compound  symmetry  theory  electronic permittivity  ionic permittivity  refractive index  birefringence  reflectance below the gap  electronic polarisability [Å³ per formula unit]
rhombohedral zinc rhodium fluoride (ZnRhF$_6$)  R$\bar{3}$  PBEsol+U  3.47  3.53  1.86  0.077  0.091  10.7